DFT results

formula  symmetry  functional  result
MgNiO2  I41/amd  r2SCAN+U  NN Mg–O separation 2.09 Å; NN Ni–O separation 2.10 Å
BiCu₂F₆  P1̄  r2SCAN+U  NN Cu–F separation 1.92 Å; NN Bi–F separation 2.25 Å
dipotassium tetrabromozincate (K₂ZnBr₄)  P2₁  r2SCAN+rVV10  NN Zn–Br separation 2.40 Å; NN K–Br separation 3.25 Å
Y6PtSb2  P-62m  r2SCAN+rVV10  NN Y–Pt separation 2.88 Å; NN Y–Sb separation 3.20 Å
ScNi₂Si₂  I4/mmm  DFT-r2SCAN  NN Ni–Si separation 2.26 Å; NN Sc–Si separation 2.92 Å
Ba₂MgIr₂Ga  Ibam  DFT-r2SCAN  NN Ir–Ga separation 2.54 Å; NN Mg–Ir separation 2.70 Å; NN Ba–Ir separation 3.16 Å
Na2Np2O7  P21/c  r2SCAN+U  NN Np–O separation 1.83 Å; NN Na–O separation 2.45 Å
Cs2KPuBr6  Fm-3m  r2SCAN+rVV10  NN Pu–Br separation 2.84 Å; NN K–Br separation 3.05 Å; NN Cs–Br separation 4.17 Å
Sr₃CdPtO₆  R3̄c  DFT-r2SCAN  NN Pt–O separation 2.04 Å; NN Cd–O separation 2.34 Å; NN Sr–O separation 2.54 Å
CsDyGeBr₆  P312  r2SCAN+rVV10  NN Dy–Br separation 2.79 Å; NN Ge–Br separation 2.80 Å; NN Cs–Br separation 3.56 Å
Ca₂GeN₂  P4₂/mbc  DFT-r2SCAN  NN Ge–N separation 1.85 Å; NN Ca–N separation 2.38 Å
C₁₃H₁₀IN₃O₇  P1̄  r2SCAN+rVV10  NN H–N separation 1.02 Å; NN H–O separation 1.05 Å; NN C–H separation 1.08 Å; NN O–N separation 1.23 Å; NN C–O separation 1.24 Å; smallest carbon–carbon separation d_min 1.38 Å
CaYIrPd  F4̄3m  DFT-r2SCAN  NN Ca–Ir separation 2.98 Å; NN Ca–Pd separation 2.98 Å; NN Y–Ir separation 2.98 Å
Ag2TeS  C2  DFT-r2SCAN  NN Ag–S separation 2.46 Å; NN Ag–Te separation 2.72 Å
PbEu₃I₈  P3m1  r2SCAN+rVV10  NN Eu–I separation 3.23 Å; NN Pb–I separation 3.24 Å
Y₄Sb₂AsS  P2/m  r2SCAN+rVV10  NN Y–As separation 2.89 Å; NN Y–S separation 2.90 Å; NN Y–Sb separation 3.03 Å
NbZn₄  Imma  DFT-r2SCAN  smallest zinc–zinc separation d_min 2.44 Å; NN Nb–Zn separation 2.76 Å
ScCrO4  Fddd  r2SCAN+U  NN Cr–O separation 1.69 Å; NN Sc–O separation 2.14 Å
C₁₃H₁₅N₂O₅PS  P1̄  r2SCAN+rVV10  NN P–S separation 1.92 Å
ZrPd₆Pt₂  P4₂/mnm  DFT-r2SCAN  smallest palladium–palladium separation d_min 2.79 Å; NN Pd–Pt separation 2.79 Å; NN Zr–Pd separation 2.79 Å
stannic selenide (SnSe₂)  Fd3̄m  r2SCAN+rVV10  NN Sn–Se separation 2.71 Å
Hf₃Au₂Ga₄  C2/m  DFT-r2SCAN  smallest gallium–gallium separation d_min 2.51 Å; NN Au–Ga separation 2.53 Å; NN Hf–Ga separation 2.88 Å
Cs₅Am₂S₄AtCl₈  Immm  r2SCAN+rVV10  smallest sulfur–sulfur separation d_min 2.01 Å; NN Am–Cl separation 2.69 Å; NN Cs–Cl separation 3.45 Å; NN Cs–At separation 3.71 Å
Ag2F3  P4mm  DFT-r2SCAN  NN Ag–F separation 2.09 Å
Fe2CrSe4  Cm  DFT-r2SCAN  NN Fe–Se separation 2.46 Å; NN Cr–Se separation 2.50 Å
Y₅Ir₂In₄  Pbam  DFT-r2SCAN  NN Y–Ir separation 2.79 Å; NN Ir–In separation 2.89 Å; NN Y–In separation 3.19 Å
SrPt₂InGe  P4/nmm  DFT-r2SCAN  NN Pt–Ge separation 2.47 Å; NN Pt–In separation 2.77 Å; NN Sr–Pt separation 3.36 Å
Ti₄SiC₂As  P6̄m2  DFT-r2SCAN  NN Ti–C separation 2.14 Å; NN Ti–As separation 2.60 Å; NN Ti–Si separation 2.69 Å
Co₆Ge₂P  P6̄2m  DFT-r2SCAN  NN Co–P separation 2.22 Å; NN Co–Ge separation 2.29 Å
HfTiMoAl  P4mm  DFT-r2SCAN  NN Ti–Mo separation 2.73 Å; NN Ti–Al separation 2.81 Å; NN Hf–Mo separation 2.83 Å
TaNbMo  Fmm2  DFT-r2SCAN  NN Ta–Mo separation 2.71 Å; NN Nb–Mo separation 2.72 Å
RbTbSnBr₆  P312  r2SCAN+rVV10  NN Tb–Br separation 2.81 Å; NN Sn–Br separation 2.96 Å; NN Rb–Br separation 3.37 Å